Simulation summary

| Formula | Space group | Functional | Remark | Result |
|---|---|---|---|---|
| barium scandium oxide (Ba2Sc2O5) | P4/mmm | HSE06 | - | volume of the unit cell 141.1 Å³; number of atoms in the cell 9 |
| gallium aluminum telluride (Ga2AlTe3) | Cm | r²SCAN+rVV10 | - | unit cell volume 741.1 Å³; number of atoms in the cell 24 |
| niobium aluminum carbide (Nb3Al3C5) | P63/mmc | r²SCAN | - | conventional cell volume 246.3 Å³; number of atoms in the cell 22 |
| GaIn4P2As3 | I-4m2 | B3LYP | - | unit cell volume 547.3 Å³; number of formula units Z 2; volume per atom 27.36 Å³ |
| Sn2OF5 | C2/m | r²SCAN+rVV10 | - | unit-cell volume (Z = 4) 448.6 Å³ |
| VSn2TaTe2Se6 | Pm | r²SCAN+D3(BJ) | - | unit-cell volume 313.8 Å³; number of atoms in the cell 12 |
| Ba-Ag-Tl-Al compound Ba2AgTl4Al3 | P-4m2 | GGA-PBEsol | - | unit cell volume (10 atoms) 266.0 Å³ |
| ScNi5 | P6/mmm | SevenNet-0 (machine-learned potential) | - | unit cell volume (Z = 1) 76.80 Å³ |
| Ca2MgWO6 (calcium magnesium tungstate) | R3 | r²SCAN | - | cell volume (hexagonal axes) 349.8 Å³; number of formula units Z 3 |
| Ir-Pt-Pb compound Ir5Pt4Pb | P4/mmm | GGA-PBE | - | volume of the conventional unit cell (Z = 2) 316.8 Å³ |
| Ti-Mo-Mn compound TiMo2Mn | F-43m | vdW-DF3-opt1 | - | unit cell volume 225.3 Å³; number of formula units Z 4 |
| monoclinic arsenic tritelluride | - | BLYP | it relaxed far from the starting structure | unit cell volume 1312 Å³; number of formula units Z 4; volume per atom 65.59 Å³ |
| Ge2Sb2O5 | P-3m1 | LDA | - | conventional cell volume (9 atoms) 126.3 Å³ |
| VHfCN | R3m | PET-OMat-S (machine-learned potential) | - | unit cell volume (hexagonal axes, Z = 3) 126.6 Å³ |
| face-centered cubic zinc | - | r²SCAN | - | volume of the conventional unit cell 57.36 Å³; number of atoms in the cell 4 |
| platinum nickel oxide (PtNiO4) | P2/m | r²SCAN+D3(BJ) | - | volume of the conventional unit cell 64.33 Å³; number of atoms in the cell 6 |